First-principles data

[r²SCAN] SrBaAsCl (R3m, #160): min. optical phonon freq. at Γ (imag. as negative) = 85.22 cm⁻¹, orientation-averaged phonon thermal conductivity at 300 K = 1.215 W m⁻¹ K⁻¹, lattice contribution to the thermal conductivity normal to the c axis at 300 K = 1.467 W m⁻¹ K⁻¹, lattice thermal conductivity in the c direction at 300 K = 0.711 W m⁻¹ K⁻¹, Tr(κL)/3 at 300 K with zero isotopic mass variance = 1.218 W m⁻¹ K⁻¹
[HSE] In₄NAs₃ (Amm2, #38), biaxially strained by -2.25% in the (001) plane, cell otherwise fixed: min. optical phonon freq. at Γ (imag. as negative) = 32.33 cm⁻¹
[GGA-PBEsol] GdCuOSe (P4/nmm, #129), +1.5% uniaxial deformation along [100]: min. optical phonon freq. at Γ (imag. as negative) = 57.18 cm⁻¹
[MACE-MPA-0 (machine-learned potential)] Au₃AgNi₂ (P4/mmm, #123): min. optical phonon freq. at Γ (imag. as negative) = 51.96 cm⁻¹